Calculated properties

Formula, Space group, Functional, Result
PdPt5Bi, P4/mmm, DFT (r2SCAN), field gradient Vzz (Pd) -1.72 ×10²¹ V/m²; field gradient's asymmetry (Pd) 0.00; quadrupole coupling size (Pd) 27.4 MHz; highest NQR line (Pd) 8.23 MHz; field gradient Vzz (Bi) -23.0 ×10²¹ V/m²; field gradient's asymmetry (Bi) 0.00
La11Au4In9, Cmmm, DFT (r2SCAN), mean Bader charge (La) 1.30 e; mean Bader charge (Au) -1.47 e; mean Bader charge (In) -0.94 e